Calculated properties

formula; symmetry; functional; result
η-carbide-type Zr3Zn3O; -; DFT (r2SCAN); volume of the unit cell (Z = 16) 1763 Å³
orthorhombic AgCNS; -; DFT (LDA); volume of the unit cell (16 atoms) 289.2 Å³
Zr2Ti4In3; C2/m; DFT (r2SCAN); "volume of the unit cell (18 atoms) 362.5 Å³; volume per atom 20.14 Å³"
trigonal AlBSb2; P3m1, #156; DFT-PBEsol; "volume of the unit cell 279.5 Å³; number of formula units Z 3"